Calculated properties

With DFT-r2SCAN, we obtain for Y6AgGa5 (Cmmm) a hyperbolic spectral bandwidth Δ(ħω) of 0.00 eV and an average interband ε₂ between 800 and 2500 nm of 25.

Calculations on LaPt2GaAl (P4/nmm) with DFT-r2SCAN yield a hyperbolic spectral bandwidth Δ(ħω) of 0.00 eV and an average interband ε₂ between 800 and 2500 nm of 41.

Calculations on CaNi (Cmcm) with DFT-r2SCAN yield a hyperbolic spectral bandwidth Δ(ħω) of 0.00 eV and an average interband ε₂ between 800 and 2500 nm of 21.

Calculations on Mg5Ga2 (C2/c) with DFT-r2SCAN yield a hyperbolic spectral bandwidth Δ(ħω) of 0.00 eV and an average interband ε₂ between 800 and 2500 nm of 62.

With DFT-r2SCAN, we obtain for Th3Au4 (R-3) a hyperbolic spectral bandwidth Δ(ħω) of 0.00 eV and an average interband ε₂ between 800 and 2500 nm of 54.

Calculations on Ca2FeAuN (P4/mmm) with DFT-r2SCAN yield a hyperbolic spectral bandwidth Δ(ħω) of 0.00 eV and an average interband ε₂ between 800 and 2500 nm of 10.

Calculations on La3Cu4Al2 (C2/m) with DFT-r2SCAN yield a hyperbolic spectral bandwidth Δ(ħω) of 0.00 eV and an average interband ε₂ between 800 and 2500 nm of 50.

With DFT-r2SCAN, we obtain for YMg3Ga2 (Immm) a hyperbolic spectral bandwidth Δ(ħω) of 0.00 eV and an average interband ε₂ between 800 and 2500 nm of 38.